Crystal	Symmetry	Method	Result
Zr3N4	R-3m	PBEsol	conventional cell volume (hexagonal axes, 21 atoms) 252.8 Å³
Au2Ag3	R-3m	LDA	cell volume V (hexagonal axes, Z = 3) 244.0 Å³
WCo3	I4/mmm	PET-OMat-S (machine-learned potential)	volume of the conventional unit cell 93.67 Å³; number of atoms in the cell 8
alpha-SnSe	Pnma	r²SCAN+rVV10	cell volume (Z = 4) 215.4 Å³
KBaB5O9	P21/c, No. 14	vdW-DF2	volume of the unit cell 828.8 Å³; number of formula units Z 4
Ba2CaHf3O9	P4/mmm, No. 123	PBE	cell volume V (Z = 1) 217.2 Å³
Sr2RhPt3Sn4	P-4m2, No. 115	r2SCAN	unit-cell volume (Z = 1) 228.3 Å³; volume per atom 22.83 Å³
Ti3Cu4	I4/mmm, No. 139	PBEsol	unit-cell volume (14 atoms) 187.8 Å³